{"compound": "AlIr2TaSb2", "space_group": "I-42d", "method": "r2SCAN+rVV10", "volume of the conventional unit cell [Å³]": 464.2, "number of formula units Z": 4}
{"compound": "Zn2AlSbO6", "space_group": "R3", "method": "DFT (r2SCAN)", "unit cell volume (hexagonal axes) [Å³]": 301.2, "number of formula units Z": 3}
{"compound": "Hg2AgTe2I", "space_group": "Cm", "method": "HSE06+D3", "volume of the conventional unit cell [Å³]": 810.7, "number of formula units Z": 4}
{"compound": "Sn4Pd2La3", "space_group": "C2/m", "method": "DFT (r2SCAN)", "unit cell volume (18 atoms) [Å³]": 479.9}
{"compound": "MnSe", "space_group": "Cmc21", "method": "PET-OMat-S (machine-learned potential)", "remark": "doubtful", "cell volume V (8 atoms) [Å³]": 209.2}
{"compound": "ScNaP2O7", "space_group": "C2", "method": "DFT (PBEsol)", "unit-cell volume [Å³]": 259.9, "number of formula units Z": 2}
{"compound": "Tl4BSe3Br", "space_group": "R3m", "method": "DFT (PBEsol)", "cell volume (hexagonal axes, 27 atoms) [Å³]": 788.4, "volume per atom [Å³]": 29.20}
{"compound": "BiRaAtO6", "space_group": "P312", "method": "DFT (r2SCAN)", "cell volume [Å³]": 168.2, "number of formula units Z": 1, "volume per atom [Å³]": 18.69}
{"compound": "BaLaCuO4", "space_group": "I4mm", "method": "r2SCAN+D4", "cell volume (14 atoms) [Å³]": 194.8}
{"compound": "Ir3Rh5", "space_group": "P4/mmm", "method": "DFT (r2SCAN)", "unit cell volume [Å³]": 111.2, "number of formula units Z": 1}
{"compound": "GaCl", "space_group": "Fm-3m", "method": "vdW-DF3-opt2", "unit cell volume (Z = 4) [Å³]": 217.0}
{"compound": "AlTiN2", "space_group": "P3m1", "method": "DFT (PBEsol)", "unit cell volume (4 atoms) [Å³]": 45.07}